crystal	symmetry	functional	real part of the dielectric constant at a wavelength of 633 nm	optical dielectric constant (imaginary part, 633 nm)
Nb2Pd9Bi	P4/mmm	r2SCAN	2.4	36
PdPtCuSn	F-43m	r2SCAN	-6.4	8.3
CaLa5S6	C2/m	r2SCAN+rVV10	-1.9	1.7
Ti5GaAs2	I4/mcm	r2SCAN	-0.11	18
Ta4InC2S	P-6m2	r2SCAN	-5.1	16
ScPdCuSn	F-43m	r2SCAN	-10	25
PaCo5P2	Immm	r2SCAN	3.2	32
CoNiCuGe	F-43m	r2SCAN	-4.8	15
Sc2CoZn	Fm-3m	r2SCAN	4.4	18
Sr2Pt3CuAl4	P-4m2	r2SCAN	-12	14
Ca2LaYSe4	P2/m	r2SCAN+rVV10	1.2	1.8
Ba3Zn4Ga2	C2/m	r2SCAN	-7.4	8.1
Mg3Cu4Ge2	P-62m	r2SCAN	-11	24
ScCu2Ga	P63/mmc	r2SCAN	5.2	12
Sc3NbPd12	P4/mmm	r2SCAN	10	31
YRh2Ga2	P4/nmm	r2SCAN	-3.2	16
Sc2AuSe	R-3m	r2SCAN	1.6	16
NbPt9Zn2	P4/mmm	r2SCAN	5.2	45
MgCuSi	P4/nmm	r2SCAN	-1.2	5.9
ScMg3Zr2	C2/m	r2SCAN	-7.6	22
MoGaGe	P3212	r2SCAN	16	18
YScIr2	Fm-3m	r2SCAN	-9.5	10
TiPd2Au2	P21/m	r2SCAN	9.3	26
Ni6In2AlSn3	Pmm2	r2SCAN	-6.9	12